Calculated properties

According to PBE0, tetragonal BaO2 in I4/mmm has a total spin moment per formula unit of 0.00 μB.

At the r²SCAN level, tetragonal AlNbZr in I4_1md shows a total spin moment per formula unit of 0.00 μB.

At the r²SCAN level, Yb2Fe12P7 in P-6 shows a total spin moment per formula unit of 0.00 μB.

According to r²SCAN, tetragonal IrNi in P4/mmm has a total spin moment per formula unit of 0.00 μB.

According to r²SCAN, W2IrB2 in Fddd has a total spin moment per formula unit of 0.00 μB.

At the r²SCAN level, triclinic TaThLuO6 in P-1 shows a total spin moment per formula unit of 0.00 μB.

At the r2SCAN+rVV10 level, trigonal AlAgS2 in P3m1 shows a total spin moment per formula unit of 0.00 μB.

At the r²SCAN level, Mg5Tl in R32 shows a total spin moment per formula unit of 0.00 μB.

According to PBEsol+SOC, hexagonal VO3 in P6_322 (remark: doubtful: the run may have ended in a false, metastable or unconverged electronic or spin state) has a total spin moment per formula unit of 0.00 μB.

According to r²SCAN, rhombohedral Al2Ir3Ti3 in R-3m has a total spin moment per formula unit of 1.65 μB.

According to r²SCAN, Ca3NbO6 in P21/c has a total spin moment per formula unit of 1.0 μB.

According to r²SCAN, L12 MnPt3 in Pm-3m has a total spin moment per formula unit of 4.59 μB.